First-principles data

With HSE06 on a learned potential's paths, we obtain for Zn diffusing interstitially in ordered ZnSe0.75S0.25 in No. 215 (ion charge: 2, path: the easiest) a migration barrier Em of 0.71 eV.